First-principles data

formula	symmetry	functional	sum of the elastic compliance constants s11 and s12 at 0 K [1/TPa]	S13 at 0 K [1/TPa]	S33 at 0 K [1/TPa]
hexagonal W3MoS8	P-6m2	r2SCAN+rVV10	3.30	-0.68	21.5
scheelite strontium tungstate	-	DFT-r2SCAN	6.85	-2.82	11.7
rhombohedral chromium aluminum carbide	R3m	DFT-r2SCAN	2.82	-0.65	3.34
rhombohedral BaNi4O8	R-3m	r2SCAN+U	3.50	-0.88	7.41
wurtzite zinc sulphide	P63mc	DFT-r2SCAN	6.32	-1.84	7.76
hexagonal ScRu2	P63/mmc	DFT-r2SCAN	3.80	-2.30	6.57